Task: estimate the DFT-r2SCAN result for a dilute Ru impurity in hexagonal YCuAl in P-62m (remark: it replaces Cu).
Answer: heat of solution at saturation 0.11 eV and change of volume -0.8 Å³ per solute atom

Q: What does r2SCAN + SOC give for negative charge carriers (e⁻) in tetragonal Sc2Rh5AlB2 in P4/mbm (remark: The undoped crystal's own electrons and holes change the coefficient by 10 μV/K or more up to 10²¹ per cm³ at 300 K, up to 10²¹ at 600 K and up to 10²¹ at 900 K, and the second set's often at heavier doping and lower temperature too. Those values, of which some even have their sign reversed, hang on the overlap, and on giving electrons and holes the same relaxation time. r2SCAN can close a real gap. HSE06 gives these bands no gap)?
A: The Seebeck coefficient at 600 K (doping 1e+18 per cm³) is 34 μV/K, the Seebeck coefficient at 600 K (doping 1e+19 per cm³) is 34 μV/K, the Seebeck coefficient at 600 K (doping 1e+20 per cm³) is 34 μV/K and the Seebeck coefficient at 600 K (doping 1e+21 per cm³) is 26 μV/K.

Q: What does DFT-r2SCAN give for tetragonal CuZn2F6 in P42/mnm?
A: The electron density of states mass is 21 m_e, the effective density of conduction states at 300 K is 2.4e+21 per cm³, the distance to the next conduction band of its spin is 0.00 eV, the hole density of states mass is 35 m_e, the effective density of valence states at 300 K is 5.3e+21 per cm³ and the distance to the next valence band of its spin is 0.00 eV.

Task: estimate the DD-RSH-CAM result for Sb on the Se site in orthorhombic Ge4Se9 in Pca21 (Wyckoff position 4a (0.15, 0.34, 0.48)).
Answer: zero phonon line (hole capture at charge -1) 2.01 eV, relaxation energy (hole capture at charge -1) 0.32 eV, mean phonon energy (hole capture at charge -1) 28 meV, classical barrier to nonradiative capture (hole capture at charge -1) 2.24 eV, emission peak if radiative (hole capture at charge -1) 1.69 eV and emission width at 300 K (hole capture at charge -1) 0.32 eV

Task: estimate the r2SCAN+U result for triclinic NbVF6 in P-1.
Answer: mean electron effective mass 9.40 m_e

Q: What does DFT-r2SCAN give for rhombohedral Pm6TcO12 in R-3?
A: The effective density of valence states at 300 K is 1.1e+21 per cm³, the distance to the next valence band of its spin is 0.94 eV and the distance to the valence top of the other spin is 1.02 eV.

Q: What does PET-OMAD-S (machine-learned potential) give for Nb2VRh in P4/mmm (+3% biaxial strain in the (001) plane)?
A: The energy relative to the unstrained cell is 25.14 meV/atom and the mean in-plane stress, positive in tension is 8.367 GPa.

Task: estimate the DFT-r2SCAN result for GaAl2 in Fddd.
Answer: states at the Fermi level 0.35 per eV per atom

Task: estimate the DFT-r2SCAN result for hexagonal Y3RhGa3Ge2 in P-62m.
Answer: interband ε2 (0.5 eV) 13, interband ε2 (0.75 eV) 11, interband ε2 (1 eV) 8.5, interband ε2 (1.25 eV) 18, interband ε2 (1.5 eV) 23 and interband ε2 (2 eV) 20

Task: estimate the DFT-PBEsol result for La2CuPd5Al in Cm.
Answer: volume 18.2 Å³/atom

Q: What does r2SCAN+rVV10 with HSE06 band edges give for the cubic BeS(110)/rhombohedral Al2O3(01-12) interface?
A: The valence offset (film less substrate) is 3.02 eV and the conduction offset (film less substrate) is -1.10 eV.

Task: estimate the r2SCAN with HSE06 band edges result for a Sn antisite on the Ti site in trigonal Ti2SnO6 in P-31m (growth conditions most conducive to defect formation).
Answer: formation energy with Fermi level in mid gap 0.67 eV

Q: What does r2SCAN+rVV10 with HSE06 band edges give for Al on Ge's site in GeSeS in P21/c (in the growth that favours it most) (remark: further charges may be stable)?
A: The formation energy with Fermi level in mid gap is 0.61 eV.

Q: What does DFT-r2SCAN give for NiPd4In5 in P4/mmm?
A: The bulk modulus is 135 GPa.

Task: estimate the r2SCAN + SOC result for monoclinic OsSi2 in C2/m (remark: The undoped crystal's own electrons and holes change the coefficient by 10 μV/K or more up to 10²⁰ per cm³ at 300 K, up to 10²⁰ at 600 K and up to 10²¹ at 900 K, and the second set's often at heavier doping and lower temperature too. Those values hang on the overlap, and on giving electrons and holes the same relaxation time. HSE06 gives these bands a gap of 0.24 eV).
Answer: undoped Seebeck coefficient (best conducting, 300 K) 84 μV/K, undoped Seebeck coefficient (best conducting, 600 K) 99 μV/K, undoped Seebeck coefficient (best conducting, 900 K) 102 μV/K, undoped Seebeck coefficient (second, 300 K) -26 μV/K, undoped Seebeck coefficient (second, 600 K) -44 μV/K and undoped Seebeck coefficient (second, 900 K) -57 μV/K

Q: What does DFT-HSE06 give for BaScIrO6 in P312?
A: The calculated band gap is 1.26 eV.